Computed values

| compound | space group | system | theory | remark | result | experiment |
|---|---|---|---|---|---|---|
| Hf2S3 | Cc, #9 | (0 0 1) surface plane, terminated by 3 S over 3 Hf, 3 S and Hf and, on the other side, terminated by Hf over 3 S | DFT-r2SCAN | - | average surface formation energy 0.85 J m⁻²; mean tensile surface stress averaged over in-plane directions -1.2 N/m | - |
| AgMnOTe | P4/nmm, #129 | - | DFT-r2SCAN | - | DOS at the Fermi level 0.22 per eV per atom | - |
| Ba4Pt3 | I-43d, #220 | - | DFT-r2SCAN | - | elastic tensor component C11 64.3 GPa; elastic tensor component C12 21.3 GPa; elastic tensor component C44 10.2 GPa | - |
| brookite titanium(IV) oxide | Pbca, #61 | +0.75% biaxial strain in the (001) plane | DFT-PBEsol | - | conduction-band effective mass 1.47 m_e | unstrained TiO2 (anatase, I41/amd): electron mass = 1 m_e (smallest effective mass, slightly oxygen-deficient) |
| AgAlSbS4 | Imma | - | DFT-r2SCAN | - | formation energy per atom -0.56 eV/atom | - |
| MgAl4VO8 | R3m, #160 | - | r2SCAN+U | - | formation energy per atom -3.12 eV/atom | - |
| MgPdZn2Ga | Cmcm, #63 | - | DFT-r2SCAN | - | R at λ = 450 nm 66 %; R at λ = 550 nm 68 %; R at λ = 633 nm 63 %; R at λ = 650 nm 63 % | - |
| Cu2CdSnSTe3 | Cm, #8 | - | HISS+SOC | - | computed lowest direct bandgap 1.048 eV | - |
| NbRh | P4/mmm, #123 | +1.6% biaxial strain in the (100) plane, other dimensions held | DFT-r2SCAN | - | computed energy gap 0.00 eV | unstrained NbRh (L1_0, P4/mmm): band gap = 0 eV (a metal, no gap) |
| ZrTaC2 | P4/mmm, #123 | - | DFT-r2SCAN | - | size of the Ta NMR quadrupolar coupling CQ 583 MHz; highest nuclear quadrupole resonance frequency of tantalum 125 MHz | - |
| thiospinel CuTi2S4 | Fd-3m | - | DFT-r2SCAN | - | zz component of the Cu electric-field-gradient tensor in its principal axis system 0.00 ×10²¹ V/m²; zz component of the Ti electric-field-gradient tensor in its principal axis system 1.71 ×10²¹ V/m²; EFG asymmetry parameter η at the Ti site 0.00; size of the Ti NMR quadrupolar coupling CQ 10.2 MHz; highest nuclear quadrupole resonance frequency of titanium 2.18 MHz; zz component of the S electric-field-gradient tensor in its principal axis system 1.83 ×10²¹ V/m² | - |
| CuPt-type InGaAs2 | - | - | r2SCAN+rVV10 shifted to the HSE06 gap | - | ordinary refractive index at 589 nm 3.96; refractive index nc at 589 nm 3.91 | - |
| CsRbSn2Sb2 | P3m1, #156 | 119Sn Mössbauer effect | r2SCAN+rVV10 | - | average Mössbauer isomer shift (IS) referenced to CaSnO3 or SnO2 2.44 mm/s | - |
| spinel disilver tungstate | - | - | r2SCAN+D3 | D3 may have made this false | formation energy per atom -1.39 eV/atom | Ag2WO4 (phase not stated): formation enthalpy = -221.2 kcal/mol, or -1.37 eV/atom (298 K) |
| BaAg2SnSe3S | P1, #1 | conduction electrons | HSE06 with spin–orbit coupling | - | S (300 K, doping 1e+18 cm⁻³) -331 uV/K; S (300 K, doping 1e+19 cm⁻³) -150 uV/K; S (300 K, doping 1e+20 cm⁻³) -42 uV/K | - |
| V4NiRu5 | P4/mmm | - | r2SCAN with spin–orbit coupling | - | magnetocrystalline anisotropy constant 0.30 MJ/m³; magnetic anisotropy energy (MAE) 0.082 meV per magnetic atom; magnetic polarization J (spin only) 0.05 T | - |
| dibarium trisilicate | P2_1, #4 | - | DFT-r2SCAN | - | powder d_eff 0.07 pm/V; largest nonlinear optical coefficient d with fundamental and second harmonic polarised in the same direction 0.14 pm/V; Miller's delta 0.014 pm/V | - |
| KNa2TaS4 | Pmn2_1, #31 | - | r2SCAN+rVV10 | - | mean Bader atomic volume of potassium 21.3 Å^3; mean Bader atomic volume of sodium 10.0 Å^3; mean Bader atomic volume of tantalum 14.5 Å^3; mean Bader atomic volume of sulfur 37.2 Å^3 | - |
| Li2SrSnSe4 | I-42m, #121 | - | DFT-HSE06 | - | computed smallest direct gap 2.61 eV; computed E_gap with SO coupling 2.60 eV; computed Eg^dir (with SOC) 2.60 eV | - |
| C2H6Zn | P2_1/c, #14 | - | r2SCAN+D4 | - | atomic volume 9.4 Å³/atom | - |
| tetragonal TlInSe2 | I4/mcm | - | r2SCAN+rVV10 | - | zz component of the Se electric-field-gradient tensor in its principal axis system -18.0 ×10²¹ V/m²; EFG asymmetry parameter η at the Se site 0.50 | - |
| Ca2Mg3Ga4 | Cmce | - | DFT-r2SCAN | - | dNN(Mg–Ga) 2.74 Å; dNN(Ca–Ga) 3.09 Å | - |
| KSrLaBr6 | P-31c, #163 | - | r2SCAN+rVV10 | - | n-type DOS effective mass 40 m_e; effective density of states at the conduction band edge at 300 K 6.4e+21 per cm³; energy separation between the two lowest conduction bands 0.00 eV; effective mass of a hole (m*h) 3.8 m_e; valence band DOS mass 6.2 m_e; effective density of states in the valence band at 300 K 3.9e+20 per cm³ | - |
| MgHgS2 | P3m1, #156 | +2.25% uniaxial strain along [1-100] | DD-RSH-CAM | - | computed lowest direct bandgap 1.968 eV | - |